TM predicts that HfFeIrTl [F-43m] has a unit cell volume (16 atoms) of 257.9 Å³.
DFT-PBEsol predicts that titanium [Fm-3m] has a unit cell volume (4 atoms) of 66.72 Å³ and a volume per atom of 16.68 Å³.
rev-vdW-DF2 gives molybdenum platinum sulfide (MoPtS₄) [P2/m] a conventional cell volume of 111.4 Å³, a number of atoms in the cell of 6 and a volume per atom of 18.57 Å³.
DFT (LDA) gives In₂SeS [P-3m1] a volume of the conventional unit cell of 215.9 Å³ and a number of formula units Z of 2.
r2SCAN+rVV10 predicts that Sr5Sb4 [Cmce] has a unit cell volume of 1269 Å³ and a number of formula units Z of 4.
DFT-r2SCAN gives Li₂Mg₃Hg₃SiS₉ [Cm] a unit cell volume (36 atoms) of 815.8 Å³.
DFT-PBEsol predicts that titanium vanadium germanide (TiVGe₂) [Immm] has a volume of the conventional unit cell (8 atoms) of 118.3 Å³.
DFT-r2SCAN predicts that magnesium mercury selenide (MgHgSe₂) [P3m1] has a conventional cell volume of 223.5 Å³ and a number of formula units Z of 2.
PET-MAD-S 1.6 (machine-learned potential) gives D019 Ti₃Sn [P6₃/mmc] a unit cell volume of 143.8 Å³, a number of formula units Z of 2 and a volume per atom of 17.98 Å³.
PET-OMat-S (machine-learned potential) predicts that Sr2Hg2PAs [P-6m2] has a cell volume of 163.0 Å³, a number of formula units Z of 1 and a volume per atom of 27.16 Å³.
PET-MAD-S 1.6 (machine-learned potential) predicts that zirconium gallium silicide (Zr₄GaSi) [I422] has a conventional cell volume of 241.5 Å³ and a number of formula units Z of 2.
DFT-r2SCAN gives ytterbium aluminum silicide (YbAl₂Si₂) [P-3m1] a cell volume of 100.4 Å³ and a number of atoms in the cell of 5.
DFT-PBEsol predicts that ZrTi2N3 [R32] has a conventional cell volume (hexagonal axes, Z = 6) of 365.5 Å³.
DFT-r2SCAN gives TaNbMo2 [Pm] a cell volume of 66.71 Å³ and a number of atoms in the cell of 4.
MACE-MPA-0 (machine-learned potential) gives W₂MoTeO₁₂ [P1] a unit cell volume of 225.2 Å³ and a number of formula units Z of 1.
DFT-PBE gives ZrSn2GeSi2N8 [Pm] a unit cell volume of 195.0 Å³ and a number of atoms in the cell of 14.
DFT-r2SCAN gives ScMoTc₂ intermetallic [Fm-3m] a unit cell volume (16 atoms) of 249.3 Å³ and a volume per atom of 15.58 Å³.
DFT-r2SCAN predicts that cobalt zinc phosphide (Co₁₂Zn₂P₇) [P-6] has a cell volume V of 232.5 Å³ and a number of formula units Z of 1.
r2SCAN+rVV10 gives Zr₂GeTe [P6₃/mmc] a volume of the conventional unit cell (Z = 2) of 179.6 Å³.
DFT-PBEsol predicts that SrZn₄Sn intermetallic [F-43m] has a cell volume (24 atoms) of 478.7 Å³.
DFT-r2SCAN gives lanthanum yttrium indium oxide (La₃YIn₄O₁₂) [Pm] a unit cell volume of 275.9 Å³ and a number of atoms in the cell of 20.
DFT-PBE predicts that Si₂SnGe [P2₁/m] has a cell volume of 399.8 Å³, a number of formula units Z of 4 and a volume per atom of 24.99 Å³.
WC gives potassium carbide (KC) [Immm] a cell volume V (8 atoms) of 206.2 Å³ and a volume per atom of 25.77 Å³.
DFT-PBEsol predicts that indium aluminum oxide (InAl₃O₆) [Cm] has a unit cell volume of 211.8 Å³, a number of formula units Z of 2 and a volume per atom of 10.59 Å³.
optB88-vdW predicts that RhCu₄ intermetallic [I4/m] has a unit cell volume (Z = 2) of 124.4 Å³.
DFT-PBEsol gives tantalum cobalt silicide (Ta₄CoSi) [I422] a conventional cell volume (Z = 2) of 185.6 Å³.
AM05 predicts that ordered SrPtSi₁.₅Ge₁.₅ [C2] has a volume of the unit cell of 384.7 Å³, a number of atoms in the cell of 20 and a volume per atom of 19.24 Å³.
DFT-PBEsol predicts that tungsten diphosphide [I4/mcm] has a volume of the unit cell (Z = 4) of 171.7 Å³.
SevenNet-l3i5 (machine-learned potential) predicts that Zr₃Si₃N₈ [R3] has a unit-cell volume (hexagonal axes) of 500.4 Å³ and a number of atoms in the cell of 42.
rev-vdW-DF2 gives PbGeCSe [R3m] a volume of the unit cell (hexagonal axes) of 240.0 Å³ and a number of atoms in the cell of 12.
DFT-PBEsol gives lead niobium fluoride (PbNbF₆) [Fm-3m] a unit cell volume (Z = 4) of 692.4 Å³.
r2SCAN+rVV10 predicts that barium bismuth selenide (BaBi₂Se₄) [Cmcm] has a conventional cell volume (28 atoms) of 854.3 Å³.